First-principles data

compound & space group & method & result \\
\hline
triclinic KNdS2O8 & P-1, No. 2 & r2SCAN & d_NN(S–O) 1.47 angstrom; d_NN(Nd–O) 2.42 angstrom; d_NN(K–O) 2.67 angstrom \\
Sr2Ag4GaAl3 & P-4m2 & r2SCAN & d_NN(Ag–Al) 2.62 angstrom; d_NN(Ag–Ga) 2.68 angstrom; d_NN(Sr–Ag) 3.42 angstrom \\
cubic Ga2La6NF & Fm-3m, No. 225 & r2SCAN+rVV10 & d_NN(La–N) 2.45 angstrom; d_NN(La–F) 2.57 angstrom; d_NN(La–Ga) 3.56 angstrom \\
tetragonal Sn3AuPd12 & P4/mmm, No. 123 & r2SCAN & d_NN(Pd–Sn) 2.77 angstrom; nearest-neighbour Pd–Pd distance 2.81 angstrom; d_NN(Pd–Au) 2.82 angstrom \\
Ni3Si2 & Fdd2 & r2SCAN & d_NN(Ni–Si) 2.30 angstrom \\
orthorhombic MoTi & Imma, No. 74 & r2SCAN & nearest-neighbour Mo–Mo distance 2.59 angstrom; d_NN(Ti–Mo) 2.75 angstrom \\
rhombohedral Ac2AsBr2 & R-3m, No. 166 & r2SCAN+rVV10 & d_NN(Ac–As) 3.12 angstrom; d_NN(Ac–Br) 3.20 angstrom \\
orthorhombic Pt2Ba3Sb3 & Cmcm, No. 63 & r2SCAN+rVV10 & d_NN(Pt–Sb) 2.68 angstrom; d_NN(Ba–Sb) 3.40 angstrom; d_NN(Ba–Pt) 3.49 angstrom \\
orthorhombic Sc5Sb2Te2 & Cmce, No. 64 & r2SCAN & d_NN(Sc–Sb) 2.90 angstrom; d_NN(Sc–Te) 2.91 angstrom \\
triclinic CsCa(N3)3·H2O & P-1, No. 2 & r2SCAN & d_NN(O–H) 0.98 angstrom; nearest-neighbour N–N distance 1.16 angstrom; d_NN(Ca–O) 2.38 angstrom; d_NN(Cs–N) 3.22 angstrom \\
LaYbS3 & Cmcm & r2SCAN & d_NN(Yb–S) 2.62 angstrom; d_NN(La–S) 2.85 angstrom \\
Sc2OCl2 & C2/m & r2SCAN+rVV10 & d_NN(Sc–O) 2.04 angstrom; d_NN(Sc–Cl) 2.58 angstrom \\
trigonal Cr2PdTe6 & P-31m, No. 162 & r2SCAN+rVV10 & d_NN(Cr–Te) 2.70 angstrom; d_NN(Pd–Te) 2.71 angstrom \\
rhombohedral Al2Bi2SrO7 & R32, No. 155 & r2SCAN & d_NN(Al–O) 1.74 angstrom; d_NN(Bi–O) 2.07 angstrom; d_NN(Sr–O) 2.58 angstrom \\
Tm6PuO12 & R-3 & r2SCAN & d_NN(Pu–O) 2.06 angstrom; d_NN(Tm–O) 2.17 angstrom \\
triclinic NH4ZnBr3 & P1, No. 1 & r2SCAN+rVV10 & d_NN(N–H) 1.02 angstrom; d_NN(H–Br) 2.26 angstrom; d_NN(Zn–Br) 2.34 angstrom \\
monoclinic AlAg3Te3 & P21/c, No. 14 & r2SCAN+rVV10 & d_NN(Al–Te) 2.59 angstrom; d_NN(Ag–Te) 2.75 angstrom \\
monoclinic ZrNp2Tl2Se6 & C2/m, No. 12 & r2SCAN+rVV10 & d_NN(Zr–Se) 2.72 angstrom; d_NN(Np–Se) 2.91 angstrom; d_NN(Tl–Se) 3.23 angstrom \\
CsKH4 & P1 & r2SCAN & nearest-neighbour H–H distance 0.76 angstrom; d_NN(K–H) 2.60 angstrom; d_NN(Cs–H) 2.98 angstrom \\
orthorhombic CuBaO2Br & Cmcm, No. 63 & r2SCAN & d_NN(Cu–O) 1.82 angstrom; d_NN(Ba–O) 2.74 angstrom; d_NN(Ba–Br) 3.31 angstrom \\
Mg2AgAu3 & P4/mmm & r2SCAN & d_NN(Mg–Au) 2.78 angstrom; d_NN(Ag–Au) 2.87 angstrom \\
tetragonal Sn3Pt4ScLa2 & P-4m2, No. 115 & r2SCAN & d_NN(Pt–Sn) 2.60 angstrom; d_NN(Sc–Pt) 2.71 angstrom; d_NN(La–Pt) 3.42 angstrom \\
CaTi11O20 & P-1 & r2SCAN+U & d_NN(Ti–O) 1.84 angstrom; d_NN(Ca–O) 2.30 angstrom \\
Co3InSn2 & P6/mmm & r2SCAN & d_NN(Co–Sn) 2.61 angstrom; d_NN(Co–In) 2.65 angstrom \\
rhombohedral RuMgLa2O6 & R-3, No. 148 & r2SCAN & d_NN(Ru–O) 1.99 angstrom; d_NN(Mg–O) 2.04 angstrom; d_NN(La–O) 2.41 angstrom \\
Mg3NiRu2Sn3 & P-62m & r2SCAN & d_NN(Mg–Ni) 2.55 angstrom; d_NN(Mg–Ru) 2.74 angstrom; d_NN(Ni–Sn) 2.78 angstrom \\
monoclinic GaZn3Au & P21, No. 4 & r2SCAN & d_NN(Zn–Ga) 2.58 angstrom; d_NN(Au–Ga) 2.61 angstrom; nearest-neighbour Zn–Zn distance 2.61 angstrom \\
monoclinic Cu4RbF8 & C2/m, No. 12 & r2SCAN+U & d_NN(Cu–F) 1.92 angstrom; d_NN(Rb–F) 2.86 angstrom \\
weberite-type AlNiAg2F7 & - & r2SCAN+U & d_NN(Al–F) 1.80 angstrom; d_NN(Ni–F) 1.99 angstrom; d_NN(Ag–F) 2.37 angstrom \\
rhombohedral Pr5Ce3N8 & R-3m, No. 166 & r2SCAN & d_NN(Ce–N) 2.52 angstrom; d_NN(Pr–N) 2.58 angstrom \\
MgPtAl2 & Cmcm & r2SCAN & d_NN(Pt–Al) 2.55 angstrom; d_NN(Mg–Pt) 2.64 angstrom \\
monoclinic AlZn6Pd2 & C2/m, No. 12 & r2SCAN & nearest-neighbour Zn–Zn distance 2.54 angstrom; d_NN(Pd–Al) 2.57 angstrom \\